Computed values

[GGA-PBEsol] BeTe [F-43m]: average ε_∞ = 7.535, long-wavelength refractive index n_∞ averaged over polarisation directions = 2.745, optical birefringence (extraordinary minus ordinary) = 0.000 [experiment: electronic permittivity = 7 (zinc blende, 298 K, infrared reflection), refractive index = 2.65 (at 589 nm)]
[r2SCAN shifted to the HSE06 gap] Sc2CrNpO8 [Cmmm]: computed absorption onset relative to the band gap = 0.41 eV, photon energy at which the direct absorption coefficient reaches 10 μm⁻¹ = 3.42 eV, α_dir(589 nm) = 0.00 per μm, ideal PCE at 0.5 μm absorber thickness (direct transitions only) = 6.2 %
[r²SCAN] Sc3RuC4 [Immm]: enthalpy of formation = -0.6 eV per atom
[HSE] Ga3AlP2Sb2 [Cmm2]: frequency of the lowest Γ-point optical mode (negative values denote imaginary frequencies) = 71.34 cm⁻¹
[r²SCAN] Bi_Ge at the GaAs/Ge(001) heterointerface, 0.78×10¹⁴ per cm²: interface segregation energy E_seg with respect to bulk Ge = 0.00 eV
[r2SCAN+rVV10] Ba2MgSbAs [Cmc21]: rms atomic displacement of barium per Cartesian direction at 298 K = 0.121 angstrom, rms atomic displacement of magnesium per Cartesian direction at 298 K = 0.122 angstrom, rms atomic displacement of antimony per Cartesian direction at 298 K = 0.115 angstrom, rms atomic displacement of arsenic per Cartesian direction at 298 K = 0.105 angstrom
[r2SCAN+U] Li4Fe5Sb3O16 [Cm]: fully spin-polarised energy range at the top of the valence band = 0.12 eV, spin splitting between the conduction band edges = 0.30 eV
[DFT-LDA] LaGaAl [P-6m2]: enthalpy of formation = -0.6 eV per atom
[r2SCAN+rVV10] Rb2(SH)I [P21/m]: m_e* = 0.37 m₀
[r²SCAN] MoZn3 [P63/mmc]: spectral reflectance R(λ) at 450 nm = 47 %, spectral reflectance R(λ) at 550 nm = 47 %, spectral reflectance R(λ) at 633 nm = 48 %, spectral reflectance R(λ) at 650 nm = 47 %
[r²SCAN] Sr2AmTaO6 [P21/c]: Ta–O nearest-neighbor distance = 2.00 angstrom, Am–O nearest-neighbor distance = 2.31 angstrom, Sr–O nearest-neighbor distance = 2.51 angstrom
[r²SCAN] CdSnP14 [Pnma]: K/μ = 1.54, longitudinal acoustic velocity = 3.98 km/s, transverse elastic wave velocity v_t = 2.35 km/s, average sound velocity = 2.60 km/s, Debye characteristic temperature = 274 K, amorphous limit of the lattice thermal conductivity = 0.60 W/(m·K)
[r2SCAN+rVV10 with HSE06 band edges] hexagonal WS2(0001)/palmierite-type Sr3V2O8(0001) heterojunction: E_v(film) - E_v(substrate) = 0.371 eV, E_c(film) - E_c(substrate) = -3.36 eV
[r2SCAN with HSE06 band edges] Ba(N3)2 [P21/m], N vacancy (V_N), site 2e at 0.78 0.25 0.58, in equilibrium with the phases into which the crystal would decompose (remark: From another starting structure this defect rearranged the whole cell, so a lower form exists, its energies are upper limits, and its levels may be wrong): formation energy at the VBM for charge state +2 = -2.15 eV, formation energy at the VBM for charge state +1 = -2.89 eV, formation energy at the VBM for charge state 0 = 0.53 eV, formation energy at the VBM for charge state -1 = 5.25 eV
[HSE] Sc2O2S [P-3m1]: optical dielectric constant = 5.35, index of refraction = 2.31, linear birefringence = 0.012, sub-bandgap reflectance = 0.157, electronic polarisability = 9.55 Å³ per formula unit
[GGA-PBEsol] SiSe2 [I-42d]: density = 4.040 g/cm^3, average nearest-neighbor distance = 2.294 angstrom, unit cell dimension a = 5.806 angstrom, c = 9.074 angstrom, mean distance d_avg of the 4 nearest atoms from the Si site = 2.294 angstrom [experiment: SiSe2 (Ibam): density = 3.65 g/cm³]